Simulation summary

| formula | space group | method | result |
|---|---|---|---|
| Cs2(OH)Br | P21/m | r2SCAN+rVV10 | mean Bader basin volume (Cs) 38.6 Å³; mean Bader basin volume (O) 20.4 Å³; mean Bader basin volume (H) 4.4 Å³; mean Bader basin volume (Br) 44.9 Å³ |
| La₂IrTe | R3m | r2SCAN+rVV10 | mean Bader basin volume (La) 23.2 Å³; mean Bader basin volume (Ir) 32.7 Å³; mean Bader basin volume (Te) 41.5 Å³ |
| Pu₂AsO₂ | P3̄m1 | r²SCAN | mean Bader basin volume (Pu) 18.6 Å³; mean Bader basin volume (As) 27.6 Å³; mean Bader basin volume (O) 12.9 Å³ |
| Ca₇Al₁₀ | R3̄m | r²SCAN | mean Bader basin volume (Ca) 16.5 Å³; mean Bader basin volume (Al) 29.9 Å³ |
| Ca₅In₂As | I4/mcm | r²SCAN | mean Bader basin volume (Ca) 17.5 Å³; mean Bader basin volume (In) 47.4 Å³; mean Bader basin volume (As) 52.3 Å³ |
| La2ScNi3Ge4 | P-4m2 | r²SCAN | mean Bader basin volume (La) 21.3 Å³; mean Bader basin volume (Sc) 11.6 Å³; mean Bader basin volume (Ni) 16.1 Å³; mean Bader basin volume (Ge) 20.9 Å³ |
| Y₆NS₅ | C2/m | r²SCAN | mean Bader basin volume (Y) 15.0 Å³; mean Bader basin volume (N) 18.2 Å³; mean Bader basin volume (S) 26.5 Å³ |
| ZrMn₂ | P6₃/mmc | r²SCAN | mean Bader basin volume (Zr) 16.2 Å³; mean Bader basin volume (Mn) 16.8 Å³ |